At the PET-MAD-S 1.6 (machine-learned potential) level, GaBi in P4/mmm shows a conventional cell volume (Z = 1) of 52.22 Å³.
At the AM05 level, In3AlAs3Sb in Pmm2, No. 25 shows a unit cell volume of 227.1 Å³ and a number of formula units Z of 1.
According to DFT-PBEsol, Nb5CrMn6 in Immm, No. 71 has a cell volume V (24 atoms) of 321.9 Å³.
At the DFT-r2SCAN level, SrCaMg4In2Sn2 in Amm2, No. 38 shows a volume of the conventional unit cell of 545.4 Å³, a number of formula units Z of 2 and a volume per atom of 27.27 Å³.
At the MACE-MPA-0 (machine-learned potential) level, ScAsTe in Pnma shows a cell volume of 272.7 Å³ and a number of formula units Z of 4.
At the EAM (force field) level, CoNi2Cu5 in R3m, No. 160 shows a unit cell volume (hexagonal axes, 24 atoms) of 276.0 Å³ and a volume per atom of 11.50 Å³.
At the DFT-r2SCAN level, CdTl2In in Fm-3m, No. 225 shows a unit cell volume (16 atoms) of 439.4 Å³.
At the PET-OMAD-S (machine-learned potential) level, SnSi5N8 in I-4 shows a cell volume of 293.1 Å³ and a number of atoms in the cell of 28.
At the r²SCAN+rVV10 level, C6H14Cl2CuN6O4 in P21/c shows a volume of the unit cell (Z = 2) of 623.0 Å³.
At the DFT-r2SCAN level, NiGa2Se4 in I-42m, No. 121 shows a unit cell volume of 334.6 Å³ and a number of formula units Z of 2.
At the MACE-MPA-0 (machine-learned potential) level, FeNiB2 in I-4m2, No. 119 shows a unit cell volume (Z = 4) of 124.4 Å³ and a volume per atom of 7.777 Å³.
According to r²SCAN+rVV10, shandite Rh3Sn2S2 in R-3m has a volume of the conventional unit cell (hexagonal axes) of 368.3 Å³ and a number of atoms in the cell of 21.
At the r²SCAN+rVV10 level, Pt4Si in P4/nmm shows a volume of the conventional unit cell (10 atoms) of 152.3 Å³.
According to HISS, TlBiTe2 in R3m, No. 160 has a volume of the unit cell (hexagonal axes, Z = 3) of 427.3 Å³.
According to DFT-PBEsol, SnSe3 in P4/mmm, No. 123 has a cell volume of 95.19 Å³, a number of atoms in the cell of 4 and a volume per atom of 23.80 Å³.
According to DFT-r2SCAN, BaGe2O4 in R-3, No. 148 has a unit cell volume (hexagonal axes, 42 atoms) of 803.9 Å³.
At the DFT-r2SCAN level, matlockite-type BaClF in P4/nmm shows a unit cell volume (Z = 2) of 140.5 Å³.
At the DFT-PBE level, NH4Cl in R3m, No. 160 shows a volume of the unit cell (hexagonal axes) of 230.9 Å³, a number of atoms in the cell of 18 and a volume per atom of 12.83 Å³.
At the rigid-ion Morse (force field) level, Ca2TiSnO6 in P4/mmm, No. 123 shows a cell volume V (Z = 1) of 121.9 Å³.
According to r²SCAN+D3, Li2NH in P2_1/m, No. 11 has a unit-cell volume (Z = 2) of 60.16 Å³.
At the DFT-r2SCAN level, Ba2PtZn2 in C2/m, No. 12 shows a volume of the unit cell (Z = 4) of 597.6 Å³.
At the r²SCAN+rVV10 level, TiTa3Nb3Mo in Pmm2 shows a volume of the unit cell (8 atoms) of 139.0 Å³.
According to DFT-PBEsol, GaAlSb2 in P3m1, No. 156 has a volume of the unit cell of 115.2 Å³ and a number of atoms in the cell of 4.
At the DFT-HSE06 level, Li5Mn2P3O6 in P2, No. 3 shows a unit-cell volume (Z = 2) of 401.6 Å³.